DFT results

With DFT-r2SCAN, we obtain for Sc3ZrN3 [Cm] (spin-orbit: if heavy) a logarithmic mean energy of the phonons that couple in r2SCAN, with any correction for spin-orbit coupling of 31.3 meV, a London penetration depth without defects in r2SCAN, with any correction for spin-orbit coupling of 77 nm, a coherence length without defects in r2SCAN, with any correction for spin-orbit coupling of 134 nm, a spread of the superconducting gap over the Fermi surface in r2SCAN, with any correction for spin-orbit coupling of 144 % and a product of λ and the phonons' mean square energy in r2SCAN, with any correction for spin-orbit coupling of 763 meV².